Q: What does r²SCAN give for Cu5MgSc4 [P4/mmm, No. 123]?
A: The bulk elastic modulus is 89 GPa.

Task: estimate the r²SCAN result for Cd4AgP11 [F-43m, No. 216].
Answer: bulk elastic modulus 57 GPa